Computed values

[r2SCAN+U+rVV10] TlMgMnBr₅ [C2/c]: maximum sphere-projected spin moment = 4.42 Bohr magnetons
[DFT (r2SCAN)] ErB₂C₂(100) slab [P4/mbm], half a layer of Er termination above B: mean in-plane tensile surface stress = 0.1 N/m
[DFT (PBEsol)] LaCdAsO [P4/nmm]: lowest optical-branch frequency at the BZ center (negative for an imaginary mode) = 54.11 cm⁻¹
[r2SCAN+D3(BJ)-ATM] ZnHfN₂ [P3m1]: calculated min. direct gap = 2.975 eV
[DFT (r2SCAN)] ordered BaS₀.₅Te₀.₅ [R3m] (remark: without LO-TO splitting): maximum zone-center phonon frequency (no LO-TO splitting) = 182 cm⁻¹
[r2SCAN+U] Cu₂AlCrO₄ [P-3m1]: mass per unit volume = 5.39 g/cc, formation energy with respect to competing phases = 9 meV per atom
[r2SCAN with spin–orbit coupling] ZrPdSn [F-43m], n-type carriers (remark: The undoped crystal's own electrons and holes change the coefficient by 10 μV/K or more up to 10¹⁸ per cm³ at 600 K and up to 10¹⁹ at 900 K, and the second set's often at heavier doping and lower temperature too. Those values hang on the gap, and on giving electrons and holes the same relaxation time. HSE06 gives these bands a gap of 0.63 eV): (S²σ/τ)_max at T = 300 K = 13 ×10¹⁰ W/(m K² s), (S²σ/τ)_max at T = 600 K = 36 ×10¹⁰ W/(m K² s), (S²σ/τ)_max at T = 900 K = 62 ×10¹⁰ W/(m K² s)
[r2SCAN+rVV10] C₆H₅N₂NaO₆ [C2]: single-crystal elastic constant C11 = 93.2 GPa, single-crystal elastic constant C12 = 15.9 GPa, single-crystal elastic constant C13 = 15.6 GPa, single-crystal elastic constant C22 = 38.9 GPa, single-crystal elastic constant C23 = 11.2 GPa, single-crystal elastic constant C33 = 31.5 GPa
[DFT (LDA)] strontium hexafluorogermanate (SrGeF₆) [Fm-3m]: orientationally averaged electronic relative permittivity εr,∞ = 1.864, orientationally averaged refractive index in the long-wavelength limit = 1.365, optical anisotropy Δn (ne − no) = 0.000
[DFT (r2SCAN)] YZnF5 [C2/c], at 300 K: frequency at 50% cumulative lattice thermal conductivity = 69 cm⁻¹, frequency at 90% cumulative lattice thermal conductivity = 265 cm⁻¹
[DFT (r2SCAN)] Ta2RhPd [I4/mmm]: tantalum 5d density of states at the Fermi energy per eV per tantalum atom = 0.90, rhodium 4d density of states at the Fermi energy per eV per rhodium atom = 0.50, palladium 4d density of states at the Fermi energy per eV per palladium atom = 0.21
[r2SCAN+rVV10 with HSE06 band edges] molybdenum sulfoselenide (MoSeS) [P-6m2], V_S defect, in the growth that favours it most: defect formation energy ΔHD,q (q = 0, EF = EV) = 1.90 eV, defect formation energy ΔHD,q (q = -1, EF = EV) = 2.67 eV, defect formation energy ΔHD,q (q = -2, EF = EV) = 4.06 eV
[DFT (r2SCAN)] Ti₃Cu₃N [Fd-3m]: electronic DOS at the Fermi energy = 0.77 per eV per atom
[r2SCAN+U] Li2MnGeO4 [Pmn21]: minimum germanium–oxygen bond distance d_min = 1.76 Å, minimum lithium–oxygen bond distance d_min = 1.95 Å, minimum manganese–oxygen bond distance d_min = 2.05 Å
[r2SCAN with spin–orbit coupling] Ag2InGaS4 [I-4] (remark: The undoped crystal's own electrons and holes change the coefficient by 10 μV/K or more up to 10¹⁸ per cm³ at 900 K, and the second set's often at heavier doping and lower temperature too. Those values hang on the gap, and on giving electrons and holes the same relaxation time. r2SCAN usually makes a gap too narrow. HSE06 gives these bands a gap of 1.83 eV): intrinsic S at T = 600 K (DOS scattering model) = -955 μV/K, intrinsic S at T = 900 K (DOS scattering model) = -619 μV/K
[r2SCAN+rVV10] La₄InBiN [Cmcm]: principal component of the electric field gradient at the indium site = -4.54 ×10²¹ V/m², quadrupole asymmetry parameter for indium = 0.17, In quadrupolar coupling magnitude = 84.8 MHz, highest In NQR frequency = 14.1 MHz, principal component of the electric field gradient at the bismuth site = 11.3 ×10²¹ V/m², quadrupole asymmetry parameter for bismuth = 0.56
[DFT (PBEsol)] Ti4TaNbMo6 [Cm]: enthalpy of formation = -0.13 eV atom⁻¹
[DFT (r2SCAN)] La₃Zn₃Sn₂ [Cmcm]: dNN(Zn–Zn) = 2.37 Å, minimum zinc–tin bond distance d_min = 2.66 Å, minimum lanthanum–zinc bond distance d_min = 3.19 Å, minimum lanthanum–tin bond distance d_min = 3.33 Å
[DFT (r2SCAN)] Pd₆CuGa₅ [P2/m]: enthalpy of formation = -0.53 eV atom⁻¹
[DFT (r2SCAN)] Sc2HfNi3 [Cmmm]: wavelength of the dip in R(λ) = 580 nm, reflectivity at the dip = 36 %
[DFT (PBEsol)] In₃AsSb₂ [Cm]: average DOS within approximately ±0.2 eV of the Fermi level = 0.398 states/eV per atom
[DFT (r2SCAN)] BeAg₂SnTeSe₃ [P1]: hole effective mass (harmonic mean over directions) = 0.246 m0, Γ-point frequency of the computational cell's topmost phonon branch = 456.6 cm⁻¹, excess enthalpy over a mechanical mixture of I-4 BeAg₂SnSe₄ and I-4 BeAg₂SnTe₄ = 7.991 meV per atom
[r2SCAN with spin–orbit coupling] Bi₃ScS₆ [R-3] (remark: The undoped crystal's own electrons and holes change the coefficient by 10 μV/K or more up to 10¹⁸ per cm³ at 900 K, and the second set's often at heavier doping and lower temperature too. Those values hang on the gap, and on giving electrons and holes the same relaxation time. r2SCAN usually makes a gap too narrow. HSE06 gives these bands a gap of 1.78 eV): intrinsic S at T = 900 K (DOS scattering model) = -321 μV/K
[r2SCAN+U+rVV10 shifted to the HSE06 gap] KLiFeBr5 [C2/c]: long-wavelength refractive index = 1.88, high-frequency dielectric constant ε∞ = 3.52, RI at 589 nm = 2.04, long-wavelength birefringence = 0.067, refractive-index anisotropy at 589 nm = 0.149, E_onset (direct absorption, α = 1/μm) = 2.51 eV